Simulation summary

## InZn6Ag (No. 25)
r2SCAN meta-GGA results
V/N: 16 Å^3/atom